Simulation summary

r2SCAN+rVV10 gives As2Se3(010) with a Sr3SnO(110) overlayer a shortest distance across of 2.63 Å and an interface dipole of -2.27 eV.
r2SCAN+rVV10 predicts that cubic BN(111)B with a Ti6O(0001) overlayer has a shortest distance across of 2.05 Å and an interface dipole of -0.88 eV.
r2SCAN+rVV10 predicts that t-ZrO2(101) with a Mn5Ge3(0001) overlayer has a shortest distance across of 1.93 Å and an interface dipole of -0.08 eV.
r2SCAN+rVV10 gives Im-3m K(111) on R-3m GeSb2Te4(0001) a shortest distance across of 3.47 Å.
r2SCAN+rVV10 gives BaSrTi2O6(110) [perovskite (100)] with a cubic C(100) overlayer a shortest distance across of 1.41 Å.
r2SCAN+rVV10 gives Cu2CdSiSe4(010) with an Yb3Si5(10-10) overlayer a shortest distance across of 2.24 Å and an interface dipole of -0.56 eV.
r2SCAN+rVV10 predicts that Pnma TcP3(100) on F-43m InAs(100) has a shortest distance across of 2.26 Å and an interface dipole of -0.128 eV.
r2SCAN+rVV10 predicts that InGaSb2(100) [zincblende (110)] with a TiTe2(0001) overlayer has a shortest distance across of 3.37 Å and an interface dipole of 0.32 eV.
r2SCAN+rVV10 predicts that P63mc ZnO(0001)A on Fd-3m C(111) has a shortest distance across of 1.35 Å.
r2SCAN+rVV10 predicts that Fm-3m Cu(111) on R-3m SmSI(0001) has a shortest distance across of 2.83 Å and an interface dipole of 1.09 eV.
r2SCAN+rVV10 gives Pm-3m TmAu(110) on Ia-3d Y3Al5O12(110) a shortest distance across of 2.09 Å.
r2SCAN+rVV10 predicts that P63/mmc AuSn(10-11) on P-3m1 PtS2(0001) has a shortest distance across of 2.42 Å and an interface dipole of -0.57 eV.
r2SCAN+rVV10 gives AlInN2(110) [wurtzite (10-10)] with an IrO2(101) overlayer a shortest distance across of 1.82 Å and an interface dipole of 0.39 eV.
r2SCAN+rVV10 gives Pb3O4(110) with an YGa2(11-20) overlayer a shortest distance across of 1.85 Å and an interface dipole of 0.49 eV.
r2SCAN+rVV10 predicts that Sr2NI(10-14) with a cubic NbN(100) overlayer has a shortest distance across of 1.93 Å and an interface dipole of 1.21 eV.